Calculated properties

When CaMg5(CO3)(PO4)3(OH) (P-1) is measured, the density is 3.01 g/cm³ (heneuite, calculated from X-ray cell). Calculations on CaMg5(CO3)(PO4)3(OH) (P-1) with r²SCAN+rVV10 yield an energy above the convex hull of 0.0 meV atom⁻¹, a cohesive energy of the solid of 5.62 eV atom⁻¹ and a mass density of 3.06 g/cc.

Calculations on CsInP (C2/m) with r²SCAN+rVV10 shifted to the HSE06 gap yield a static refractive index n(0) of 2.85, an optical dielectric constant of 8.10, a real refractive index (589 nm) of 3.56, a long-wavelength Δn of 0.416, a birefringence at 589 nm of 0.886 and a threshold energy for direct absorption of 1 per micrometer of 1.75 eV.